crystal	space group	functional	result
ZrMoN2	P-6, hexagonal	PET-OMat-S (machine-learned potential)	unit cell volume (Z = 3) 141.9 Å³
K5NaO2Br2	Amm2, orthorhombic	r²SCAN+rVV10	conventional cell volume 515.4 Å³; number of formula units Z 2; volume per atom 25.77 Å³
PbSi5N8	Pm, monoclinic	GGA-PBE	unit cell volume (Z = 1) 163.1 Å³
SnGeO4	P21/c, monoclinic	SevenNet-l3i5 (machine-learned potential)	unit cell volume 122.8 Å³; number of atoms in the cell 12; volume per atom 10.23 Å³
LiMgInO3	Imm2, orthorhombic	r²SCAN	volume of the unit cell (Z = 2) 122.8 Å³; volume per atom 10.23 Å³
Zr4Ir2N	Fd-3m, cubic	r²SCAN	volume of the unit cell (Z = 16) 1917 Å³
lithium teflate (LiTeOF5)	P1, triclinic	r²SCAN+rVV10	unit cell volume (8 atoms) 97.76 Å³; volume per atom 12.22 Å³
SrGaGeH	P3m1, trigonal	r²SCAN	volume of the unit cell (4 atoms) 76.76 Å³; volume per atom 19.19 Å³
PtNi7Ge4	P-3m1, trigonal	r²SCAN+rVV10	volume of the unit cell 142.1 Å³; number of atoms in the cell 12; volume per atom 11.85 Å³
Mg3Hf3Ir3In2Ga	Imm2, orthorhombic	HSE	unit cell volume 411.8 Å³; number of formula units Z 2; volume per atom 17.16 Å³
bilayer strontium ruthenate (Sr3Ru2O7)	I4/mmm, tetragonal	MACE-MPA-0 (machine-learned potential)	cell volume (Z = 2) 324.0 Å³
SrBiVO5	P-1, triclinic	r²SCAN	conventional cell volume 253.6 Å³; number of formula units Z 2; volume per atom 15.85 Å³
Pb2HfSnO6	I4mm, tetragonal	MACE-MPA-0 (machine-learned potential)	conventional cell volume 287.7 Å³; number of formula units Z 2
Ba2Se3	I41md, tetragonal	GGA-PBEsol	unit cell volume (20 atoms) 612.6 Å³
lutetium tantalate (LuTaO4)	I41/a, tetragonal	GGA-PBEsol	cell volume V 281.6 Å³; number of atoms in the cell 24; volume per atom 11.73 Å³
CsCl-type LaZn	Pm-3m, cubic	GGA-PBE	cell volume (Z = 1) 53.23 Å³